{"compound": "H-NdBO3", "method": "PBE0", "enthalpy of formation [eV atom⁻¹]": -3.19}